Computed values

defect chalcopyrite ZnAl2Se4 by r²SCAN -> K_0 45 GPa; vs expt.: bulk modulus = 43.7 GPa (defect chalcopyrite, second-order Birch-Murnaghan fit, high-pressure X-ray diffraction)
Fe4Co8GaSi3 (R-3m) by r²SCAN -> per-atom electron population of the occupied Ga(4p) states 2.9, centre of gravity of the occupied Ga 4p states with respect to the Fermi energy -4.35 eV, per-atom electron population of the occupied Si(3p) states 3.3, centre of gravity of the occupied Si 3p states with respect to the Fermi energy -5.09 eV
natrotantite (Na2Ta4O11), at 300 K by r²SCAN -> phonon thermal conductivity 1.8 W/m-K, k_L (no isotope scattering) 1.8 W/m-K, lattice thermal conductivity including grain-boundary scattering (100 nm grains) 1.6 W/m-K, phononic thermal diffusivity 0.67 mm²/s, heat capacity at constant volume (C_v) 2.64 MJ/(m³ K), heat-capacity-weighted anharmonic linewidth (% of frequency) 6.1
Rb3AuO (100) on BaTe (100) by r2SCAN+rVV10 with HSE06 band edges -> VBO (Rb3AuO relative to BaTe) -0.341 eV, CBO (Rb3AuO relative to BaTe) -1.41 eV
CaTiTeO6 (P-31c) by r²SCAN -> first moment of the normalized calcium partial phonon density of states 194 cm⁻¹, first moment of the normalized titanium partial phonon density of states 310 cm⁻¹, first moment of the normalized tellurium partial phonon density of states 248 cm⁻¹, first moment of the normalized oxygen partial phonon density of states 461 cm⁻¹
PbFCl-type LaSF by r2SCAN with spin–orbit coupling -> intrinsic a-axis thermopower at 900 K -657 μV/K, undoped thermopower at 900 K with ∇T along c -222 μV/K
VCrMn3 (Cmcm) by r2SCAN with spin–orbit coupling -> μ_orb of V (spins ∥ b) -0.021 μB, V orbital moment for magnetization along the a axis -0.021 μB
InGaZnO4 (P2/m), Al_Ga-v_Zn pair, an ordered alloy by HSE (remark: Al_Ga–v_Zn can rearrange into a lower defect) -> binding energy E_b (Fermi level in the middle of the gap, isolated defects minus complex) 0.06 eV, binding energy E_b (Fermi level at the conduction band minimum, isolated defects minus complex) 0.06 eV
C17H12BrClN2O (P-1) by HSE -> calculated E_gap 3.5 eV
ordered In0.2Al0.4Ga0.4Sb (Imm2) by DFT-LDA -> hole conductivity effective mass (directional harmonic mean) 0.086 m0, ΔE_mix vs. Imm2 InAl4Sb5 and Imm2 InGa4Sb5 2.852 meV/atom
Rh6Pt (C2/m) by optB88-vdW -> calculated E_gap 0.0 eV
MgTaV2O6 (P1) by r2SCAN+U -> vibrational Helmholtz energy A_vib at 50 K 70 meV/atom, vibrational Helmholtz energy A_vib at 100 K 69 meV/atom, vibrational Helmholtz energy A_vib at 200 K 62 meV/atom, vibrational Helmholtz energy A_vib at 298 K 48 meV/atom, vibrational Helmholtz energy A_vib at 600 K -30 meV/atom, vibrational Helmholtz energy A_vib at 1000 K -189 meV/atom
Pb2UO2(PO4)2 (P-1), at 300 K by r²SCAN -> lattice thermal conductivity along the a axis within a single 100 nm grain 1.1 W/m-K, phonon thermal conductivity in the b direction inside one 100 nm grain 0.82 W/m-K, lattice thermal conductivity κ_L of an individual 100 nm crystallite along the c axis 0.75 W/m-K
ordered Zr0.5Ti1.5N2O (Amm2) by r2SCAN+D3(BJ)-ATM -> ΔH_f -2.2 eV atom⁻¹
monoclinic HfO2 (P21/c), interstitial Ti by r2SCAN with HSE06 band edges -> no. of unpaired electrons for defect charge +4 0.00, no. of unpaired electrons for defect charge +3 1, no. of unpaired electrons for defect charge +1 1, no. of unpaired electrons for defect charge -1 1, no. of unpaired electrons for defect charge -2 0.00
amorphous Si-B-Zn-Ca-O (cation ratio Si:B:Zn:Ca = 54:27:14:5) by r2SCAN+rVV10 (remark: a learned potential made the glass) -> harmonic heat capacity at 100 K 0.286 J/(g K), harmonic heat capacity at 150 K 0.421 J/(g K), harmonic heat capacity at 200 K 0.536 J/(g K), harmonic heat capacity at 250 K 0.632 J/(g K), harmonic heat capacity at 300 K 0.713 J/(g K), harmonic heat capacity at 400 K 0.839 J/(g K)
Ti3AuIn2 (P4/mmm) by r²SCAN -> net magnetic moment μ 0.1 Bohr magnetons per atom
La3CrC3 (Cmcm) by r²SCAN -> real part of the dielectric function at 633 nm 8.2, imaginary part of the dielectric constant at a wavelength of 633 nm 13
V25O32 (C2) by r²SCAN -> calculated E_gap 0.0 eV
IrCu3 (Pm-3m) by WC -> calculated E_gap 0.0 eV
Ba3GeO5 (P-43m) by r²SCAN -> energy above the ground-state hull 73 meV/atom, atomisation energy per atom 5.35 eV atom⁻¹, D_calc 5.43 g/cc; vs expt.: Ba3GeO5 (tetragonal): density = 5.79 g/cm³
RbMnBr3 (P63/mmc) by r2SCAN+U+rVV10 -> absolute value of the nuclear quadrupole coupling constant of manganese 2.21 MHz, highest NQR transition frequency for Mn 0.662 MHz, zz component of the Br electric-field-gradient tensor in its principal axis system -11.3 ×10²¹ V/m², bromine electric field gradient (EFG) asymmetry parameter 0.55, absolute value of the nuclear quadrupole coupling constant of bromine 84.3 MHz, highest NQR transition frequency for Br 44.3 MHz
C3BrN (P21/m), at 3 GPa by DFT-LDA -> electron band mass 0.84 m0
AgSe (Pa-3) by r²SCAN -> K_0 52 GPa